Simulation summary

Ba2Au2In3 (No. 12); r²SCAN (remark: metallic, and in good metals electrons carry most of the heat); B/G: 2.72; longitudinal sound velocity v_L: 2.83 km s⁻¹; v_t: 1.41 km s⁻¹; average sound velocity: 1.58 km s⁻¹; Debye temperature θ_D: 153 K; minimum lattice thermal conductivity κ_min: 0.33 W/(m K)
Na4SrCS (No. 187); MACE-MPA-0 (machine-learned potential) (remark: doubtful: it relaxed to a cell whose proportions differ from the given one's by over 8%); ΔH_f: 0.11 eV atom⁻¹
FeRhCu (No. 129); r²SCAN; Fe magnetic moment: 3.17 μ_B; Rh magnetic moment: 0.82 μ_B; Cu magnetic moment: 0.06 μ_B
MgNiIn3 (No. 11); r²SCAN; reflectivity at 450 nm: 64 %; reflectivity at 550 nm: 65 %; reflectivity at 633 nm: 68 %; reflectivity at 650 nm: 69 %
Co(SO4)2 (No. 1); r²SCAN+U; m*_h (21° off [101]): 8.0 mₑ; m_h* (23° from b): 32 mₑ
In1.5Y0.5O3 (No. 206), randomly substituted solid solution; r²SCAN; E_mix: 25.5 meV/atom; mixing enthalpy interaction parameter: 0.340 eV per shared site; volumetric mass density: 6.48 g/cm^3; excess volume relative to Vegard's law: 0.2 %
Cu4SnP10 (R3m), O on P's site, site 9b at 0.16 0.84 0.83, in the growth that favours it most; r²SCAN with HSE06 band edges (remark: further charges may be stable); defect formation energy at mid-gap: 2.02 eV
Ni5In3Ge2 (No. 63); r²SCAN; per-atom electron population of the occupied Ni(3d) states: 8.9; DOS-weighted average of E − E_F over occupied Ni 3d states: -2.02 eV; per-atom electron population of the occupied In(5s) states: 1.1; DOS-weighted average of E − E_F over occupied In 5s states: -6.51 eV; per-atom electron population of the occupied In(5p) states: 2.2; DOS-weighted average of E − E_F over occupied In 5p states: -4.28 eV
hexagonal YCu5(10-10)/cubic TiN(100); r²SCAN+rVV10; work per unit area to separate the interface into two free surfaces: 1.61 J/m²; minimum interfacial distance: 2.20 angstrom; Φ(YCu5) − Φ(TiN): 0.561 eV
LaAg2Si2 (No. 139); r²SCAN; modulus of elasticity in shear: 59.0 GPa; Young's modulus E: 147 GPa; ν: 0.25; volumetric mass density: 6.90 g/cm^3; hydrostatic bulk modulus: 97.4 GPa; universal anisotropy index A^U: 0.23
germanium-arsenic-tellurium-sulfur glass (15 at.% Ge, 29 at.% As, 10 at.% Te and 46 at.% S); r²SCAN+rVV10 (remark: a learned potential made the glass); harmonic phonon specific heat at 100 K: 0.241 kJ/(kg K); harmonic phonon specific heat at 150 K: 0.304 kJ/(kg K); harmonic phonon specific heat at 200 K: 0.342 kJ/(kg K); harmonic phonon specific heat at 250 K: 0.364 kJ/(kg K); harmonic phonon specific heat at room temperature: 0.378 kJ/(kg K); harmonic phonon specific heat at 400 K: 0.393 kJ/(kg K)
PaGeS4 (I41/amd); r²SCAN; DOS at E_F with SOC: 0.21 per eV per atom
YZnPO (No. 166), oxygen-on-phosphorus antisite defect, growth conditions giving the lowest defect formation energy; r²SCAN with HSE06 band edges (remark: further charges may be stable); formation energy in the +1 charge state with the Fermi level at the valence band maximum: 1.53 eV; formation energy in the -1 charge state with the Fermi level at the valence band maximum: 2.18 eV; formation energy in the -2 charge state with the Fermi level at the valence band maximum: 4.04 eV; formation energy in the -3 charge state with the Fermi level at the valence band maximum: 5.79 eV
Mn23B6 (No. 225); r²SCAN; shortest Mn–B distance: 2.14 angstrom; shortest Mn–Mn bond length: 2.44 angstrom
diaboleite (H4Pb2CuO4Cl2), sulfur substituting for chlorine (1-fold site), substitution level 1/4; PBEsol; net spin magnetisation per cell: 3 μ_B; maximum site-projected spin moment: 0.738 μ_B
Dy0.25In0.75TaO4 (No. 13), randomly substituted solid solution; HSE06 (remark: 4f levels left out); calculated direct band gap: 5.61 eV
Sr5Te4Se (No. 139), mobile holes (h⁺); HSE06+SOC; (S²σ/τ)_max at room temperature: 4.0 ×10¹⁰ W/(m K² s); (S²σ/τ)_max at T = 600 K: 10 ×10¹⁰ W/(m K² s); (S²σ/τ)_max at T = 900 K: 17 ×10¹⁰ W/(m K² s)
C16H20CaO12P2 (P-1); r²SCAN+rVV10 shifted to the HSE06 gap; direct absorption edge (α = 1 μm⁻¹): 4.28 eV; calculated absorption onset relative to the band gap: 0.03 eV; direct absorption edge (α = 10 μm⁻¹): 4.62 eV; linear absorption coefficient (direct transitions, 589 nm): 0.00 per μm; ideal solar conversion efficiency of a 0.5 micron thick PV cell without phonon-assisted absorption: 0.0 %
CaAuIn (No. 62), neutral indium vacancy defect, In-rich limit; r²SCAN; formation energy without structural relaxation: 1.83 eV
MgFe2Cl8 (C2/m); r²SCAN+U+rVV10; electric field gradient V_zz at Mg: 0.43 ×10²¹ V/m²; η_Q(Mg): 0.63; absolute value of the nuclear quadrupole coupling constant of magnesium: 2.05 MHz; highest-frequency Mg NQR line: 0.576 MHz; electric field gradient V_zz at Fe: -5.01 ×10²¹ V/m²; η_Q(Fe): 0.69
Mg2Cd2S3Te (R3m); PET-OMat-S (machine-learned potential) (remark: without LO-TO splitting); ω_max(Γ): 357 cm-1
BiAsSe3 (No. 11); SCAN+rVV10; calculated direct gap E_g,dir: 0.828 eV
Sc2ZnAl3 (No. 166); LDA; DOS within ~0.2 eV of E_F: 0.700 states/eV per atom
Na4SeO5 (No. 2); HSE06; calculated direct band gap: 3.44 eV; calculated band gap with SOC: 3.39 eV